Computed values

| Compound | Symmetry | Case | Functional | Defect formation energy at mid-gap [eV] |
|---|---|---|---|---|
| BaAgAs | P63/mmc | C on As's site, in the growth that favours it most | r2SCAN+rVV10 with HSE06 band edges | 3.30 |